Simulation summary

When Zr2NiP2 (P63/mmc) is calculated with MACE-MPA-0 (machine-learned potential), the conventional cell volume (Z = 2) is 161.5 Å³.
When MnCo3Ga4 (I4/mmm) is calculated with r2SCAN meta-GGA, the conventional cell volume is 196.8 Å³ and the number of atoms in the cell is 16.
When AlCu (P6/mmm) is calculated with DFT-LDA, the conventional cell volume (6 atoms) is 86.54 Å³.
When Nb5Ga3 (I4/mcm) is calculated with r2SCAN+D4, the conventional cell volume (Z = 4) is 534.7 Å³ and the volume per atom is 16.71 Å³.